First-principles data

Calculations on Au4Si [C2221, No. 20] with r2SCAN yield a nearest-neighbour Au–Si distance of 2.47 angstrom.

With r2SCAN, we obtain for BaNiSc2S4 [Cmcm] a hole effective mass along the a axis of 0.55 m_e, an effective hole mass along the crystallographic c axis of 1.1 m_e and a hole effective mass along the b axis of 3.6 m_e.

With r2SCAN+rVV10, we obtain for AgSeS2O8 [C2/m, No. 12] an elastic modulus c46 of -3.7 GPa.

With r2SCAN+rVV10, we obtain for Ag2HgGeTe2S2 [Fmm2] an intensity reflection coefficient at 450 nm of 29 %, an intensity reflection coefficient at 550 nm of 31 %, an intensity reflection coefficient at 633 nm of 33 % and an intensity reflection coefficient at 650 nm of 32 %.

With r2SCAN, we obtain for RaYb2F8 [C2/m, No. 12] an average Bader charge of Ra of 1.79 e, an average Bader charge of Yb of 2.35 e and an average Bader charge of F of -0.81 e.

Calculations on V5Si3N [P63/mcm] with r2SCAN yield a reflection dip wavelength λ_dip of 400 nm and a dip reflectivity R_dip of 42 %.

Calculations on CaLaFe3O7 [P21, No. 4] with r2SCAN yield a theoretical density of 4.54 g/cm3 and a cohesion energy of 5.70 eV per atom.

With r2SCAN+rVV10, we obtain for Tl2MgTe2 [Ibam, No. 72] an EFG tensor eigenvalue Vzz for Tl of 8.25 ×10²¹ V/m², an asymmetry parameter of the electric field gradient at Tl of 0.41, an EFG tensor eigenvalue Vzz for Mg of -0.27 ×10²¹ V/m², an asymmetry parameter of the electric field gradient at Mg of 0.84, an unsigned quadrupole coupling constant (QCC) of Mg of 1.30 MHz and a frequency of the uppermost Mg NQR line of 0.354 MHz.

Calculations on Mg2Sn2AsP3 [C2, No. 5] (T = 600 K) with r2SCAN+rVV10 yield a frequency below which phonons contribute 50% of κL in 100 nm grains of 54 cm^-1 and a frequency below which phonons contribute 90% of κL in 100 nm grains of 143 cm^-1.

With r2SCAN+U, we obtain for BaYCoMnO5 [Cm, No. 8] a current spin polarization of 6 %.

Calculations on Cu5Au [Amm2, No. 38] with r2SCAN yield a real relative permittivity (n² − k²) at 633 nm of -12 and an imaginary dielectric function ε2(633 nm) of 14.

Calculations on AgC3O4N [Pbca, No. 61] with r2SCAN shifted to the HSE06 gap yield a long-wavelength refractive index of 2.10, a high-frequency dielectric constant ε∞ of 4.42, a real part of the complex refractive index at 589 nm of 2.28, a zero-frequency electronic birefringence Δn(0) of 0.508, a Δn(589 nm) of 0.651 and a photon energy at which the direct absorption coefficient reaches 1 μm⁻¹ of 2.58 eV.

With r2SCAN+U+rVV10 shifted to the HSE06 gap, we obtain for Cs2CoPdO4 [C2/m, No. 12] a calculated absorption threshold measured from the band-gap energy of 0.06 eV, a photon energy at which the direct absorption coefficient reaches 10 μm⁻¹ of 2.32 eV, a direct absorption coefficient at 589 nm of 0.00 per μm and an ideal solar cell efficiency for a 0.5 μm thick absorber with direct absorption only of 14.7 %.

Calculations on CeCr4S8 [R-3m] with HSE06 (remark: HSE06 closes the semilocal gap, though in our runs on magnetic salts it nearly always widened so narrow a gap, so its electrons may have settled in another state) yield a calculated spin-resolved band gap (one channel) of 2.40 eV.

With r2SCAN, we obtain for Sc3CoAg2 [Cmmm, No. 65] an average volume per atom of 18.6 Å³/atom.

With HSE06, we obtain for L10 AuCu [P4/mmm] (+2% uniaxial strain along [110]) (remark: doubtful: it relaxed to a cell whose proportions differ from the given one's by over 8%) a lowest zone-centre optic mode frequency (negative when imaginary) of 125.5 cm^-1.

Calculations on electron transport in Ba2MgTeO6 [Fm-3m, No. 225] with r2SCAN+SOC yield a max. power factor/τ (T = 300 K) of 2.5 ×10¹⁰ W/(m K² s), a max. power factor/τ (T = 600 K) of 6.9 ×10¹⁰ W/(m K² s) and a max. power factor/τ (T = 900 K) of 12 ×10¹⁰ W/(m K² s).

As measured, undoped SrHfO3 (cubic perovskite, Pm-3m) has a band gap of 6.1 eV. Calculations on a cadmium substitutional on hafnium (CdHf) in tetragonal perovskite SrHfO3 (1/6 substitution) with DD-r2SCANH yield a calculated widest DOS gap near the Fermi level EF of 4.644 eV, a calculated HOMO-LUMO gap of 0.000 eV, a total magnetic moment per cell of 2 μ_B and a max. atomic spin moment ms of 0.368 μ_B.

With r2SCAN+U, we obtain for Na2Ni2PtO6 [C2/m] an electron DOS mass mde of 4.5 m_e, an effective density of states for electrons at room temperature of 2.4e+20 per cm³, a gap to the next-higher conduction band in the same spin channel of 1.64 eV, an effective mass of a hole (m*h) of 5.1 m_e, a mdh* of 7.5 m_e and an effective density of states for holes at room temperature of 5.1e+20 per cm³.

Calculations on a fluorine substitutional on sulfur (FS) in WS2 [P-6m2, No. 187] (Wyck. 2h, x/a = 1/3, y/b = 2/3, z/c = 0.08) with r2SCAN+rVV10 with HSE06 band edges yield a (+1/0) defect level above the top of the valence band of 0.75 eV, a donor ionization energy (+1/0) of 0.93 eV, an acceptor ionization energy (0/-1) of 1.41 eV and a (0/-1) defect level below the bottom of the conduction band of 0.27 eV.

Calculations on Ca2SnGeSi2O10 [P-1, No. 2] with r2SCAN yield an incompressibility of 137 GPa.

With r2SCAN+U, we obtain for Ag2CuMnF8 [C2] an EFG tensor eigenvalue Vzz for Cu of -22.6 ×10²¹ V/m², an asymmetry parameter of the electric field gradient at Cu of 0.05, an unsigned quadrupole coupling constant (QCC) of Cu of 120 MHz, a frequency of the uppermost Cu NQR line of 60.1 MHz, an EFG tensor eigenvalue Vzz for Mn of -4.01 ×10²¹ V/m² and an asymmetry parameter of the electric field gradient at Mn of 0.54.

With rMS-RPBEl, we obtain for CuTa2O6(001) surface [P-1, No. 2] (17.8 Å thick film) (remark: not the ground state) a magnetic moment per atom of 0.11 Bohr magnetons per atom.

Calculations on Ba2VO4 [I4/mmm, No. 139] with optB88-vdW yield a ΔHf of -3.11 eV per atom.

Calculations on Nb3V3Sb2 [Pmm2, No. 25] with r2SCAN yield a σ_abs/V for a small spherical nanoparticle in water at λ = 400–700 nm of 11 μm²/μm³ and a σ_abs/V for a small spherical nanoparticle in water at λ = 700–1350 nm of 3.4 μm²/μm³.

With r2SCAN, we obtain for La2YCoIn [P4/mmm] an EFG tensor eigenvalue Vzz for Co of -10.7 ×10²¹ V/m², an asymmetry parameter of the electric field gradient at Co of 0.00, an unsigned quadrupole coupling constant (QCC) of Co of 108 MHz, a frequency of the uppermost Co NQR line of 23.2 MHz, an EFG tensor eigenvalue Vzz for In of -0.98 ×10²¹ V/m² and an asymmetry parameter of the electric field gradient at In of 0.00.

Calculations on Ti4InBiN2 [P-6m2] with r2SCAN yield a D(EF) of 0.61 per eV per atom.

Calculations on a sulfur-on-cadmium antisite (SCd) in MgCd2S3 [Imm2, No. 44] with r2SCAN with HSE06 band edges yield a zero-phonon line (ZPL) for hole capture at q = -1 of 1.93 eV, an E_rel (h⁺ capture at q = -1) of 1.05 eV, a free-to-bound emission peak (radiative hole capture, initial q = -1) of 0.88 eV and a luminescence band width at room temperature for capture of a hole by the defect with charge -1 of 0.56 eV.

With r2SCAN, we obtain for a chemically disordered alloy of FePt1−xPdx (x = 0.75) [P4/mmm, No. 123] a mean nearest-neighbour Fe–Pt distance of 2.67 angstrom, a mean nearest-neighbour Fe–Pd distance of 2.68 angstrom, an average Pt–Pt nearest-neighbor distance of 2.74 angstrom, a mean nearest-neighbour Pt–Pd distance of 2.72 angstrom and an average Pd–Pd nearest-neighbor distance of 2.71 angstrom.

With r2SCAN, we obtain for MgSe2 [R-3m, No. 166] ((0001) biaxial strain, ε∥ = +3.6%, ε⊥ = 0) a lowest zone-centre optic mode frequency (negative when imaginary) of 85.55 cm^-1.

Calculations on Sr3Fe2ZrO9 [P-3m1, No. 164] with r2SCAN+U yield a magnetisation μ0M of 0.51 T and a P(EF) of 100 %.

With r2SCAN, we obtain for Ba2ZnSi2O7 [C2/c, No. 15] (T = 600 K) a size of cubic forces relative to harmonic forces in per cent for classical thermal motion of 21, a four-phonon percentage of the total scattering rate of heat-carrying phonons of 12 and an off-diagonal contribution to lattice thermal conductivity in percent of 24.